Crystal & Space group & Method & Result \\
\hline
tetragonal ZrWO$_{5}$ & P4/nmm & r²SCAN+rVV10 & ρ$_{calc}$ 6.00 g/cm^3; energy relative to competing phases 165 meV atom⁻¹; cohesive energy 6.89 eV/atom \\
monoclinic NiMnF$_{4}$ & P2$_{1}$/c & r²SCAN+U & ρ$_{calc}$ 4.75 g/cm^3; energy relative to competing phases 21 meV atom⁻¹ \\